{"formula": "Hg6S3Se2Te", "sg": "P3m1", "xc": "PBEsol", "remark": "doubtful: two programs disagree under PBEsol", "volume of the unit cell (Z = 1) [Å³]": 335.4}
{"formula": "Cs2Hf9N12", "sg": "P21/c", "xc": "r²SCAN+rVV10", "volume of the unit cell (Z = 2) [Å³]": 680.8}
{"formula": "Ta3NbW4", "sg": "I4mm", "xc": "MS0", "volume of the unit cell [Å³]": 263.6, "number of formula units Z": 2, "volume per atom [Å³]": 16.48}
{"formula": "MnPd4Ni4", "sg": "I4/mmm", "xc": "MACE-MPA-0 (machine-learned potential)", "volume of the unit cell [Å³]": 239.6, "number of formula units Z": 2, "volume per atom [Å³]": 13.31}
{"formula": "BaSr2Sn3O9", "sg": "P4/mmm", "xc": "rigid-ion Morse (force field)", "volume of the unit cell [Å³]": 204.8, "number of formula units Z": 1}
{"formula": "ZrTaHf2", "sg": "Fm-3m", "xc": "r²SCAN", "volume of the unit cell (Z = 4) [Å³]": 336.5}
{"formula": "Ca2AsI", "sg": "R-3m", "xc": "HSE06", "volume of the unit cell (hexagonal axes) [Å³]": 375.2, "number of formula units Z": 3}
{"formula": "KInO2", "sg": "R-3m", "xc": "HSE06", "volume of the unit cell (hexagonal axes) [Å³]": 173.8, "number of formula units Z": 3, "volume per atom [Å³]": 14.48}
{"formula": "GeGa2Te4", "sg": "I-4m2", "xc": "LDA", "volume of the unit cell [Å³]": 367.8, "number of atoms in the cell": 14}
{"formula": "NbSSe", "sg": "P63mc", "xc": "PBE+D3(BJ)", "volume of the unit cell (Z = 2) [Å³]": 120.3}
{"formula": "Cu2Zn3S4", "sg": "C2", "xc": "r²SCAN+rVV10", "volume of the unit cell [Å³]": 2559, "number of atoms in the cell": 144}
{"formula": "Cd3Zn7Al4Se15", "sg": "P1", "xc": "r²SCANh", "volume of the unit cell (29 atoms) [Å³]": 714.6}
{"formula": "α-KHF2", "xc": "LDA", "volume of the unit cell [Å³]": 191.0, "number of atoms in the cell": 16}
{"formula": "Ge5Te3", "sg": "P21/m", "xc": "r²SCAN+rVV10", "volume of the unit cell [Å³]": 462.7, "number of formula units Z": 2}
{"formula": "CrRu5", "sg": "Cmmm", "xc": "PET-OMat-S (machine-learned potential)", "volume of the unit cell [Å³]": 162.4, "number of atoms in the cell": 12}
{"formula": "ordered In0.25Al0.75N", "sg": "Cm", "xc": "r²SCAN", "volume of the unit cell [Å³]": 185.8, "number of atoms in the cell": 16}
{"formula": "ZrC", "sg": "P63/mmc", "xc": "PET-OMat-S (machine-learned potential)", "volume of the unit cell (Z = 2) [Å³]": 61.72}
{"formula": "YScO2", "sg": "R-3m", "xc": "r²SCAN", "volume of the unit cell (hexagonal axes, 12 atoms) [Å³]": 149.8}
{"formula": "HfCo2ZnGe2", "sg": "P-3m1", "xc": "r²SCAN", "volume of the unit cell (Z = 1) [Å³]": 83.92, "volume per atom [Å³]": 13.99}
{"formula": "CsAg3ZrTe4", "sg": "P21/m", "xc": "r²SCAN+rVV10", "volume of the unit cell [Å³]": 595.6, "number of formula units Z": 2, "volume per atom [Å³]": 33.09}
{"formula": "Li3TlTe3", "sg": "Pm-3m", "xc": "PBEsol", "volume of the unit cell [Å³]": 208.4, "number of atoms in the cell": 7}
{"formula": "Zr3Ta3OsSi2", "sg": "P-62m", "xc": "r²SCAN", "volume of the unit cell (9 atoms) [Å³]": 164.7}
{"formula": "MgAcSiBr", "sg": "R-3m", "xc": "rVV10", "volume of the unit cell (hexagonal axes, 24 atoms) [Å³]": 736.4, "volume per atom [Å³]": 30.68}
{"formula": "LiIn2SbO6", "sg": "R3", "xc": "r²SCAN", "volume of the unit cell (hexagonal axes, 30 atoms) [Å³]": 355.8, "volume per atom [Å³]": 11.86}
{"formula": "hexagonal MoP", "xc": "PET-OMAD-S (machine-learned potential)", "volume of the unit cell [Å³]": 28.15, "number of formula units Z": 1}
{"formula": "Ti2MoCu", "sg": "Fm-3m", "xc": "r²SCAN", "volume of the unit cell (16 atoms) [Å³]": 237.9, "volume per atom [Å³]": 14.87}
{"formula": "MgFe2O3", "sg": "C2/m", "xc": "HSE06", "remark": "not the ground state; doubtful", "volume of the unit cell (Z = 2) [Å³]": 117.9}
{"formula": "CdZnGa4O8", "sg": "F-43m", "xc": "TPSS", "volume of the unit cell (56 atoms) [Å³]": 626.5, "volume per atom [Å³]": 11.19}
{"formula": "TiVN2", "sg": "R-3m", "xc": "r²SCAN", "volume of the unit cell (hexagonal axes) [Å³]": 108.9, "number of formula units Z": 3}
{"formula": "In2Ga3P5", "sg": "C2", "xc": "PBE", "volume of the unit cell [Å³]": 458.8, "number of formula units Z": 2, "volume per atom [Å³]": 22.94}
{"formula": "Cd2HgF6", "sg": "Immm", "xc": "SevenNet-l3i5 (machine-learned potential)", "volume of the unit cell (18 atoms) [Å³]": 255.2, "volume per atom [Å³]": 14.18}
{"formula": "Sc4TiVNi6", "sg": "C2/m", "xc": "vdW-DF-C09", "volume of the unit cell [Å³]": 344.7, "number of formula units Z": 2, "volume per atom [Å³]": 14.36}